Task: estimate the r2SCAN meta-GGA result for HoCoSi$_2$ (space group No. 63).
Answer: states at the Fermi level 0.44 per eV per atom

Q: What does r2SCAN meta-GGA give for Ca2Rh5GaSi2 (space group P4/mbm)?
A: The states at the Fermi level is 0.26 per eV per atom.